Simulation summary

Co3NbO8 (P1, triclinic) by r2SCAN+U => electron effective mass m* 8.10 m0
TlInBi2S4 (R-3m, rhombohedral), 1/1 superlattice by mBEEF => electron effective mass m* 0.19 m0
Rb2PbZrSe4 (P2/m) by r2SCAN+rVV10 => electron effective mass m* 0.70 m0
Eu2H3I (P-3m1, trigonal) by r2SCAN => electron effective mass m* 0.62 m0
CsYP4O12 (P2_1/c, monoclinic) by r2SCAN => electron effective mass m* 0.58 m0
NiTeMoO6 (P2_12_12, orthorhombic) by r2SCAN+rVV10 (remark: not the ground state; doubtful) => electron effective mass m* 2.22 m0
ZnVO(SeO3)2 (P21/c) by r2SCAN+U => electron effective mass m* 2.80 m0
Sr3(SeO3)2Cl2 (C2, monoclinic) by r2SCAN => electron effective mass m* 1.70 m0